First-principles data

compound & symmetry & system & theory & remark & result & observed \\
\hline
carbon & R-3m & - & non-SCC DFTB+LJ (tight binding) & - & calculated bandgap 0.00 eV & C (diamond, Fd-3m): band gap = 5.48 eV (298 K) \\
TcNiBa2O6 & P6_3mc & - & r2SCAN+U & - & E_f -2.29 eV/atom & - \\
Ir4KB4 & I4/m & - & r²SCAN & - & atomic volume 12.8 Å³ per atom & - \\
Sr2Pb & Pnma & - & r2SCAN+rVV10 & - & magnetic moment 0.00 μB per atom & - \\
Ba2FeTaO6 & P4/mmm & - & HSE & - & calculated minimum direct energy gap 2.74 eV & - \\
LiSc2NbO6 & Pm & - & WC & - & calculated bandgap 3.73 eV & - \\
SnTi7Pb2O20 & P2/c & - & r2SCAN+rVV10 & - & volumetric mass density 6.04 g/cm3; decomposition energy (negative if stable) 17 meV/atom; cohesion energy 6.12 eV/atom & - \\
indium(I) chloride & Cmcm & - & HSE & - & calculated bandgap 1.61 eV & - \\
CuAg2AsS4 & I-4 & - & r²SCAN & - & volumetric mass density 4.78 g/cm3; decomposition energy (negative if stable) 13 meV/atom; cohesion energy 3.23 eV/atom & - \\
BiLiO2 & P4mm & - & LDA & doubtful & hole eff. mass (directional harmonic avg.) 1.191 mₑ & - \\
Ga2ZnCo & P4_2/mnm & - & r2SCAN+rVV10 & - & atomic volume 14.9 Å³ per atom & - \\
In2SeS2 & I4_1md & - & an optimally tuned hybrid (PBE-based, with a spin-orbit correction) & - & calculated smallest vertical gap minus fundamental gap at the optimally tuned hybrid level 0.00 eV & - \\
γ-InSe & R3m & sheet, 3 layers & PBE+D3(BJ) & - & energy of cleavage 0.32 J/m2 & - \\
GaInN2 & P3m1 & biaxially strained by +2.4% in the (0001) plane, cell otherwise fixed & GGA-PBE & doubtful: the gap is so narrow that the bands may be inverted & me* 0.04 mₑ & - \\
BiLuLaO2 & Imma & - & r2SCAN+rVV10 & - & current spin polarization (I_maj − I_min)/(I_maj + I_min) 0.0 %; rms Fermi velocity 3.86 10⁵ m/s; lowest Drude plasma frequency in any crystal direction 0.12 eV; ρ0λ 164.4 10⁻¹⁶ Ω m²; resistivity–mean free path product along the most favorable axis 106.4 10⁻¹⁶ Ω m²; largest principal plasma frequency 1.49 eV & - \\
BeFe2Hf & I4/mmm & - & r²SCAN & - & maximum magnetic moment on an individual atom 2.22 Bohr magnetons; spontaneous magnetization 0.00 T; abs(P(EF)) 0.0 %; FM stabilisation energy against the most favourable competing order -12 meV per magnetic atom & - \\